First-principles data

At the GGA-PBEsol level, Ag4MgTi (space group Cmmm, orthorhombic) (-0.75% uniaxial strain along [100]) shows a volume of 16.6 Å³/atom.
According to HSE06, NiPdAu2 (space group P4/mmm) has a calculated band gap of 0.00 eV.
According to r²SCAN, Sc4GaTeSe2 (space group P2/m) has a plasma frequency of 3.36 eV, a rms Fermi velocity of 4.73 ×10⁵ m/s, a resistivity times mean free path of 21.7 ×10⁻¹⁶ Ω m², a lowest plasma frequency of 2.85 eV, a highest plasma frequency of 3.73 eV and a resistivity times mean free path along best axis of 16.9 ×10⁻¹⁶ Ω m².
At the r²SCAN level, the O5Sr2Zn3 (1 0 5) surface (space group Immm, orthorhombic) shows a surface energy of 0.86 J/m2.
At the r²SCAN level, LaRh4O8 (space group R-3m) shows a bulk modulus of 119 GPa.
According to r2SCAN with HSE06 band edges, the hydrogen interstitial (H(i)) in B6HfO18Sr7 (space group R-3, rhombohedral) (in the growth that favours it most) has a formation energy with Fermi level at valence band top (charge +1) of -1.62 eV.
According to HSE06+D3, CdCuGaS3 (space group Cm, monoclinic) has a calculated band gap of 1.55 eV.
At the r²SCAN level, the Cs4P2Se9 (0 0 1) surface (space group C2/c, monoclinic) shows a surface energy of 0.16 J/m2.
At the r²SCAN level, GaRh2Th (space group P63/mmc, hexagonal) shows a field gradient Vzz (Ga) of 8.02 ×10²¹ V/m², a field gradient's asymmetry (Ga) of 0.00, a quadrupole coupling size (Ga) of 33.2 MHz and a highest NQR line (Ga) of 16.6 MHz.
According to AFQMC on cohesion (with the RPA's size correction), KGe2N3 (space group Cmc21) has a cohesive energy by AFQMC of 4.187 eV per atom and a share of the cohesive energy that comes from correlation of 52 %.
According to PET-MAD-S 1.6 (machine-learned potential), Cd5S3SeTe (space group Imm2, orthorhombic) has a lowest optical phonon at the zone centre (negative if imaginary) of 33.50 cm⁻¹.
At the GGA-PBEsol level, CaPtSe3 (space group P63/mmc, hexagonal) shows a density of states within about 0.2 eV of the Fermi level of 0.350 states/eV per atom.
At the r²SCAN level, the Ag16Cu8O32P7Rh (1 0 0) surface (space group P1, triclinic) shows a surface energy of 0.49 J/m2.
At the r²SCAN level, MgAu2In2 (space group Pmmn) shows a shear modulus of 28 GPa and a Young's modulus of 74 GPa.
According to r²SCAN, Si on Zn's site next to Sn on Zn's site in wurtzite ZnO (space group P63mc) (remark: Si_Zn–Sn_Zn(+4) may not be converged) has a transition level above valence band (+4/+2) of 0.54 eV.
According to PBEsol, at the ground state's structure, Al2CaO4 (space group P21/m, monoclinic) has an estimated depth of Ce³⁺'s 5d level below the conduction band of 0.98 eV.